Pb4Zr2Sb2O13 (space group Imm2) was studied in r2SCAN shifted to the HSE06 gap, where its refractive index at long wavelengths equals 2.20, its electronic permittivity equals 4.85, its refractive index at 589 nm equals 2.28, its birefringence at long wavelengths equals 0.002, its birefringence at 589 nm equals 0.003 and its onset of direct absorption at 1 per μm equals 3.58 eV.